Computed values

mercury beryllium telluride Hg3BeTe4 (R3m, no. 160); GGA-PBEsol; V/N 31 Å³/atom
Y-Pd-In compound YPdIn (Pnma, no. 62); r²SCAN; V/N 22 Å³/atom